Computed values

DFT-r2SCAN run on CaMnIn4S8 (R3m) finished: shear modulus of elasticity = 15.8 GPa, E-modulus = 43.9 GPa, Poisson's ratio (μ) = 0.39, density ρ = 4.08 g/cm3, hydrostatic bulk modulus = 66.6 GPa, A_U = 2.8
MGGAC run on CH₈AsN₃O₄ (#14), at a pressure of 8 GPa finished: calculated E_g^dir = 5.116 eV
DFT-r2SCAN run on Mg2Ru7O18 (P-1) finished: average Bader volume of Mg = 6.2 Å³, average Bader volume of Ru = 10.3 Å³, average Bader volume of O = 12.5 Å³
r²SCAN+rVV10 run on Pt (100) (Fm3̄m)/Ga₄GeO₈ (201̄) (C2/m) finished: smallest cross-interface atomic separation = 2.16 Å, dipole-induced potential shift at the interface = 0.10 eV
DFT-r2SCAN run on Ag2GaAlS4 (I-4), (101) surface, ending in S over Al, from the bulk band edges finished: surface ionisation energy = 6.3 eV
r²SCAN+rVV10 run on Pnma SrNbO3(010) on P4mm PbTiO3(100) finished: smallest cross-interface atomic separation = 2.01 Å, dipole-induced potential shift at the interface = -1.08 eV
r²SCAN+rVV10 run on ClFIn₂ (#11) finished: average Bader charge of In = 0.78 e, average Bader charge of Cl = -0.72 e, average Bader charge of F = -0.84 e
RPBE run on Li₂NpGe₂ (lithium neptunium germanide) (#139), (001) facet finished: ΔE_N (RPBE) = -1.40 eV